Simulation summary

Formula; Space group; Case; Theory; Remark; Result
La2MgIr4Sn3; P-4m2; -; r2SCAN; -; "mean atoms-in-molecules (AIM) charge on La 1.64 e; mean atoms-in-molecules (AIM) charge on Mg 1.55 e; mean atoms-in-molecules (AIM) charge on Ir -1.49 e; mean atoms-in-molecules (AIM) charge on Sn 0.37 e"
Fe₂AgKI₈; P3̄; -; r²SCAN+U+rVV10; -; cell volume per atom 38.3 Å^3/atom
Al₂Pd₂Mg; P4/mbm; -; r2SCAN; -; "modulus of the palladium nuclear quadrupole coupling e²Qq/h 133 MHz; frequency of the uppermost Pd NQR line 39.8 MHz; electric field gradient Vzz at Al -1.31 ×10²¹ V/m²; EFG asymmetry parameter η at the Al site 0.51; modulus of the aluminum nuclear quadrupole coupling e²Qq/h 4.64 MHz; frequency of the uppermost Al NQR line 1.33 MHz"
Bi₃Ni₂; R3̄c; -; r2SCAN; -; "Ni 3d PDOS per atom integrated over occupied states 8.9; Ni 3d-band center vs. EF (occupied states) -1.94 eV; Bi 6s PDOS per atom integrated over occupied states 1.9; Bi 6s-band center vs. EF (occupied states) -11.13 eV; Bi 6p PDOS per atom integrated over occupied states 3.3; Bi 6p-band center vs. EF (occupied states) -3.18 eV"
AgPt₉Zr₂; P4/mmm; -; r2SCAN; -; "Zr 4d PDOS per atom integrated over occupied states 2.9; Zr 4d-band center vs. EF (occupied states) -3.71 eV; Pt 5d PDOS per atom integrated over occupied states 9.0; Pt 5d-band center vs. EF (occupied states) -3.37 eV; Ag 4d PDOS per atom integrated over occupied states 9.8; Ag 4d-band center vs. EF (occupied states) -4.26 eV"
rock-salt MgS; Fm-3m; interstitial Mg, in the growth that favours it most; r²SCAN with HSE06 band edges; further charges may be stable; formation energy with the Fermi level at midgap 2.05 eV
Pt₄NiTa; Cmmm; -; r2SCAN; -; "colour parameter L* 82; a* 5; CIELAB yellow-blue coordinate b* 0.00; chroma in the CIE L*a*b* colour space 5"
CaMo₂O₁₁Se₂; P1̄; -; r²SCAN+rVV10; -; "me* at 5° from a 3.0 m₀; electron effective mass at 2° from the normal to the ac plane 28 m₀; electron effective mass along [001] 32 m₀"
Fe₂Mn₃Ge₃; P6₃/mcm; -; r2SCAN; -; "largest local moment 3.45 Bohr magnetons; net magnetization 1.55 T; abs(P(EF)) 34 %; lowest energy among non-FM spin configurations, referenced to FM 34 meV per magnetic atom"
Ca3AlAs3; Cmce; -; r²SCAN+rVV10 shifted to the HSE06 gap; -; "theoretical offset of the absorption onset above the band gap 0.45 eV; direct absorption edge (α = 10 μm⁻¹) 2.53 eV; coefficient of direct absorption for 589 nm light 1.4 per μm; ideal solar cell efficiency η (thickness L = 0.5 μm, direct absorption) 18.4 %"
Sn₃Pt₂; P6₃/mmc; -; r2SCAN; -; "root-mean-square displacement of Pt along one axis at 298 K 0.091 Å; root-mean-square displacement of Sn along one axis at 298 K 0.087 Å"
Mo₇Ta; P4/mmm; -; PBEsol+DMFT; -; "largest long-lived d-shell local moment in the paramagnetic state 0.080 Bohr magnetons; largest instantaneous d-electron local moment 1.754 Bohr magnetons"